DFT results

formula & symmetry & functional & result \\
\hline
EuZnSb$_2$ & P4/nmm & r2SCAN+rVV10 & E$_F$-referenced center of mass of the occupied Sb 5s partial DOS -9.48 eV; 5p orbital population per Sb atom (occupied states) 3.7; E$_F$-referenced center of mass of the occupied Sb 5p partial DOS -2.88 eV \\
Hf$_2$AsTe$_2$ & R$\bar{3}$m & r2SCAN+rVV10 & E$_F$-referenced center of mass of the occupied Te 5s partial DOS -11.30 eV; 5p orbital population per Te atom (occupied states) 4.3; E$_F$-referenced center of mass of the occupied Te 5p partial DOS -2.87 eV \\
PaMn$_2$Si$_2$C & P4/mmm & r2SCAN meta-GGA & E$_F$-referenced center of mass of the occupied Si 3p partial DOS -3.87 eV; 2p orbital population per C atom (occupied states) 3.3; E$_F$-referenced center of mass of the occupied C 2p partial DOS -4.22 eV \\
La2CuMnSe5 & Cmc21 & r2SCAN meta-GGA & E$_F$-referenced center of mass of the occupied Mn 3d partial DOS -3.20 eV; 4p orbital population per Se atom (occupied states) 4.7; E$_F$-referenced center of mass of the occupied Se 4p partial DOS -2.74 eV \\